Calculated properties

At the r2SCAN level, the Y-Mg-Ru compound YMg2Ru (space group Cmcm) shows an elastic stiffness C44 of 32.9 GPa, an elastic stiffness C55 of 55.7 GPa and an elastic stiffness C66 of 35.6 GPa. At the r2SCAN level, the Ti-Pd-Pt compound Ti5PdPt4 (space group P4/mmm) shows an elastic stiffness C11 of 372 GPa, an elastic stiffness C12 of 71.9 GPa, an elastic stiffness C13 of 145 GPa, an elastic stiffness C33 of 336 GPa, an elastic stiffness C44 of 105 GPa and an elastic stiffness C66 of 45.4 GPa.